Ca$_2$Au$_6$Sb (No. 147), V$_{\mathrm{Ca}}^{×}$ defect, under calcium-rich conditions
functional: r2SCAN
energy of formation: 3.21 eV